V5Mn [Imma] was studied in DFT-r2SCAN, where its cell volume (Z = 4) equals 312.5 Å³.

PuTc2Ge2C [P4/mmm] was studied in DFT-r2SCAN, where its cell volume equals 93.84 Å³ and its number of atoms in the cell equals 6.

Within DFT-PBEsol, CoGaGe [F-43m] is found to have a cell volume of 173.0 Å³, a number of formula units Z of 4 and a volume per atom of 14.41 Å³.

Within r2SCAN+rVV10, RbAg3Te2 [P-1] is found to have a cell volume of 336.7 Å³, a number of atoms in the cell of 12 and a volume per atom of 28.06 Å³.

Within MACE-MPA-0 (machine-learned potential), K2LaRuO6 [Fm-3m] is found to have a cell volume of 629.5 Å³ and a number of atoms in the cell of 40.

Within r2SCAN+D3(BJ), PbZnBr2I2 [C2/m] is found to have a cell volume (Z = 2) of 404.8 Å³.

Ni5Ir10Au3 [P-3m1] was studied in DFT-r2SCAN, where its cell volume equals 250.7 Å³ and its number of formula units Z equals 1.

Y5Cu4Al [P4/mmm] was studied in MACE-MPA-0 (machine-learned potential), where its cell volume equals 217.8 Å³, its number of atoms in the cell equals 10 and its volume per atom equals 21.78 Å³.

Ni2Fe10O15(SeO3)2 [R32] was studied in r2SCAN+U+rVV10, where its cell volume (hexagonal axes, Z = 3) equals 1142 Å³ and its volume per atom equals 10.88 Å³.

Al3GaSe2S2Te2 [P1] was studied in DFT-PBEsol (remark: doubtful: two programs disagree under PBEsol), where its cell volume (10 atoms) equals 264.2 Å³.

CsVF5 [Pnma] was studied in r2SCAN+U, where its cell volume (28 atoms) equals 487.5 Å³.

bulk Janus 3R-MoSSe was studied in rev-vdW-DF2, where its cell volume (hexagonal axes) equals 174.3 Å³, its number of atoms in the cell equals 9 and its volume per atom equals 19.37 Å³.

Within DFT-PBEsol, CdZn5S6 [R3m] is found to have a cell volume (hexagonal axes, Z = 3) of 722.0 Å³.

MoPt2Au [P4/mmm] was studied in EAM (force field), where its cell volume (Z = 1) equals 63.32 Å³ and its volume per atom equals 15.83 Å³.

BaZnAgGe2 [I-4m2] was studied in PET-OMAD-S (machine-learned potential), where its cell volume (10 atoms) equals 215.6 Å³.

Within PBE+D3(BJ), HfPtS4 [P2/m] is found to have a cell volume of 118.9 Å³ and a number of formula units Z of 1.

Within B3PW91, CsK2TlCl4 [P2/m] is found to have a cell volume (Z = 1) of 287.6 Å³ and a volume per atom of 35.95 Å³.

Within DFT-r2SCAN, Mg2TiGeO6 [R3] is found to have a cell volume (hexagonal axes, Z = 3) of 299.1 Å³.

NaAuTe [Pnma] was studied in r2SCAN+rVV10, where its cell volume (Z = 4) equals 332.0 Å³.

TiIr2 [Fd-3m] was studied in OFR2, where its cell volume (Z = 8) equals 375.6 Å³ and its volume per atom equals 15.65 Å³.

Mg2PbSnTe4 [Pmm2] was studied in DFT-HSE06, where its cell volume (Z = 1) equals 239.9 Å³ and its volume per atom equals 29.99 Å³.

Within DFT (LDA), LiSr2LaTi4O12 [I4/mmm] is found to have a cell volume (Z = 2) of 453.9 Å³ and a volume per atom of 11.35 Å³.

Within DFT-r2SCAN, Mg(OH)F [Pnma] is found to have a cell volume of 142.6 Å³ and a number of atoms in the cell of 16.

NbWCN [P3m1] was studied in DFT-PBEsol, where its cell volume (4 atoms) equals 42.13 Å³ and its volume per atom equals 10.53 Å³.

La5Si3 [I4/mcm] was studied in r2SCAN+D3, where its cell volume (32 atoms) equals 887.0 Å³ and its volume per atom equals 27.72 Å³.

Within DFT-r2SCAN, KBeP [Pnma] is found to have a cell volume (12 atoms) of 271.8 Å³ and a volume per atom of 22.65 Å³.

Within DFT-PBEsol, Sc2Pt2Pd2ZnCd [P-4m2] is found to have a cell volume of 127.9 Å³ and a number of formula units Z of 1.

Within DFT-r2SCAN, In3Ga3As2Sb4 [Pmm2] is found to have a cell volume of 357.1 Å³ and a number of atoms in the cell of 12.

Al4BP5 [I-4m2] was studied in AM05, where its cell volume (20 atoms) equals 375.5 Å³ and its volume per atom equals 18.78 Å³.

Within DFT-r2SCAN, VRhPdAu [P4mm] is found to have a cell volume of 59.92 Å³ and a number of atoms in the cell of 4.

Gd3NF6 [Imm2] was studied in DFT-r2SCAN, where its cell volume equals 265.0 Å³ and its number of formula units Z equals 2.

AlSc2InN4 [P2/m] was studied in DFT-PBEsol, where its cell volume equals 87.04 Å³ and its number of atoms in the cell equals 8.